Computed values

With GGA-PBE, we obtain for NdNi2GeC (space group #63) a volume of the conventional unit cell (20 atoms) of 294.8 Å³.
Calculations on K2AtCl (space group #166) with r²SCAN+rVV10 yield a volume of the conventional unit cell (hexagonal axes) of 451.7 Å³, a number of formula units Z of 3 and a volume per atom of 37.64 Å³.
Calculations on BaHfIrAl (space group #216) with vdW-DF-C09 yield a volume of the conventional unit cell (Z = 4) of 321.3 Å³ and a volume per atom of 20.08 Å³.
With optPBE-vdW, we obtain for CdTiO3 (space group I4/mcm) a volume of the conventional unit cell of 229.9 Å³ and a number of atoms in the cell of 20.
With HSE, we obtain for Ta5Cu (space group #12) a volume of the conventional unit cell of 206.6 Å³ and a number of atoms in the cell of 12.
With GGA-PBEsol, we obtain for LiAlS2 (lithium aluminum disulfide) (space group #194) a volume of the conventional unit cell of 153.9 Å³ and a number of atoms in the cell of 8.
Calculations on Ga4NAs3 (space group #25) with DFT-LDA yield a volume of the conventional unit cell (Z = 1) of 152.6 Å³.
With r²SCAN, we obtain for Mn2CuIn3 (space group #123) a volume of the conventional unit cell of 107.5 Å³, a number of formula units Z of 1 and a volume per atom of 17.92 Å³.
Calculations on RhCuAl6 (space group #123) with r²SCAN yield a volume of the conventional unit cell of 115.6 Å³, a number of atoms in the cell of 8 and a volume per atom of 14.45 Å³.
With MACE-MPA-0 (machine-learned potential), we obtain for K4AlTaCl12 (space group #166) (remark: doubtful: it relaxed to a cell whose proportions differ from the given one's by over 8%) a volume of the conventional unit cell (hexagonal axes, Z = 3) of 1668 Å³.
Calculations on TiMo3 (space group #11) with EAM (force field) yield a volume of the conventional unit cell of 128.2 Å³ and a number of formula units Z of 2.
Calculations on SrGe2I5Br (space group Cm) with rev-vdW-DF2 yield a volume of the conventional unit cell (18 atoms) of 689.7 Å³.
With r²SCAN, we obtain for Sr2AgSn (space group #225) a volume of the conventional unit cell of 501.3 Å³ and a number of formula units Z of 4.
Calculations on Fe6NiP4 (space group #187) with r²SCAN yield a volume of the conventional unit cell of 125.4 Å³ and a number of formula units Z of 1.
Calculations on C7H6ClNO2 (space group #2) with CHGNet 0.3.0+D3(BJ) (machine-learned potential) yield a volume of the conventional unit cell of 347.8 Å³ and a number of atoms in the cell of 34.
Calculations on MgZr2Rh3 (space group #123) with GGA-PBEsol yield a volume of the conventional unit cell (6 atoms) of 99.38 Å³ and a volume per atom of 16.56 Å³.
With r²SCAN, we obtain for BaScO(AsO4) (space group C2/c) a volume of the conventional unit cell of 471.7 Å³ and a number of atoms in the cell of 32.
Calculations on Rh2Si (space group Pnma) with r²SCAN yield a volume of the conventional unit cell of 157.6 Å³ and a number of atoms in the cell of 12.
Calculations on MgCdZnO3 (space group #8) with PET-OMAD-S (machine-learned potential) yield a volume of the conventional unit cell (12 atoms) of 157.5 Å³ and a volume per atom of 13.13 Å³.
Calculations on Au2AlBO4 (space group #82) with GGA-PBEsol yield a volume of the conventional unit cell (16 atoms) of 177.0 Å³.
Calculations on CBrN (space group #107) with SevenNet-0+D3(BJ) (machine-learned potential) yield a volume of the conventional unit cell of 145.4 Å³ and a number of formula units Z of 2.
With GGA-PBEsol, we obtain for ordered Hf0.5Zr0.5GeSb (space group #74) a volume of the conventional unit cell of 489.2 Å³ and a number of atoms in the cell of 24.
Calculations on LaB3O6 (lanthanum metaborate) (space group #4) with HSE yield a volume of the conventional unit cell (Z = 2) of 177.0 Å³ and a volume per atom of 8.850 Å³.
Calculations on BiSb3Te6 (space group #6) with DFT-LDA yield a volume of the conventional unit cell (Z = 1) of 324.0 Å³.